DFT results

tetragonal Au5Zn4Ge [P4/mmm, No. 123]
functional: HISS
cell volume per atom: 16 A^3/atom

beta-SnF2 [P212121]
functional: a fit to the RPA's screening (on r2SCAN's bands)
range-separation parameter: 1.23 Å⁻¹

orthorhombic Ni5PdPt6 [Cmmm, No. 65]
functional: r²SCAN
mean Ni Bader volume: 10.0 Å3
mean Pd Bader volume: 13.9 Å3
mean Pt Bader volume: 16.4 Å3

orthorhombic Zr3Se [Cmcm, No. 63], +1.5% [010] uniaxial strain
functional: GFN1-xTB (tight binding)
computed bandgap energy: 0.0 eV